First-principles data

monoclinic Si7AsH7 (No. 6) by r²SCAN+rVV10 => energy separation between the highest and second-highest valence bands at the VBM k-point 0.45 eV, minimum interband spacing to the next-higher band over near-edge electron states 0.98 eV, minimum splitting between the top two valence bands near the VBM 0.21 eV, energy of the lowest opposite-spin conduction state above the conduction band minimum 0.00 eV, depth of the highest opposite-spin valence state below the valence band maximum 0.00 eV
Li3MnCuAs2 (P63mc) by r2SCAN => energy separation between the highest and second-highest valence bands at the VBM k-point 0.01 eV, minimum interband spacing to the next-higher band over near-edge electron states 0.00 eV, minimum splitting between the top two valence bands near the VBM 0.00 eV, energy of the lowest opposite-spin conduction state above the conduction band minimum 0.00 eV, depth of the highest opposite-spin valence state below the valence band maximum 0.00 eV
infinite-layer FeSrO2 (No. 123) by r²SCAN+rVV10 => energy separation between the highest and second-highest valence bands at the VBM k-point 0.93 eV, minimum interband spacing to the next-higher band over near-edge electron states 1.24 eV, minimum splitting between the top two valence bands near the VBM 0.34 eV
hexagonal In2ZnS4 (No. 156) by r²SCAN+rVV10 => energy separation between the highest and second-highest valence bands at the VBM k-point 0.00 eV, minimum interband spacing to the next-higher band over near-edge electron states 1.38 eV, minimum splitting between the top two valence bands near the VBM 0.00 eV, averaged effective mass of the heavier carrier type (electron or hole) 0.83 m_0, contrast between the preferred directions of electrons and holes 12.4